DFT results

With r²SCAN, we obtain for orthorhombic Ba3CaSn3 (Cmcm, #63) an elastic constant C11 of 63.4 GPa, an elastic constant C12 of 21.5 GPa, an elastic constant C13 of 15.9 GPa, an elastic constant C22 of 41.7 GPa, an elastic constant C23 of 15.9 GPa and an elastic constant C33 of 55.9 GPa.

With r²SCAN+rVV10, we obtain for monoclinic C6H13NO4 (P2/c, #13) an elastic constant C46 of 1.8 GPa.

Calculations on the As_O defect in amorphous Si-N-O (40 at.% N and 20 at.% O, balance Si) with HSE06 (remark: this method missed its lab check in oxides; a learned potential made the glass) yield a standard deviation of the site distribution of vertical levels for the +1 to 0 transition, referenced to the valence band top of 0.59 eV, a standard deviation of the site distribution of vertical levels for the 0 to +1 transition, referenced to the valence band top of 0.39 eV, a standard deviation of the site distribution of vertical levels for the 0 to -1 transition, referenced to the valence band top of 0.57 eV and a standard deviation of the site distribution of vertical levels for the -1 to 0 transition, referenced to the valence band top of 0.65 eV.

With r²SCAN, we obtain for a (110)-oriented surface of tetragonal Pr9Ga4 (I4/m, #87) (Pr termination above Pr and Ga and, on the other side, Ga termination above Pr and Pr) a surface energy averaged over both terminations of 1.02 J/m² and an azimuthally averaged mean surface stress (tensile > 0) of 1.1 N/m.